First-principles data

When Mg7Mn8Sc4O21 [C2/m] is calculated with HSE, the calculated VBM–CBM gap is 3.67 eV.